DFT results

antiperovskite Co4N, Cd_Co center (14-fold site), 3.12% Cd substitution | PBEsol | average distance from the dopant site to its 2 nearest neighbors: 2.113 Å | relative variation of the volume per atom: 2.236 %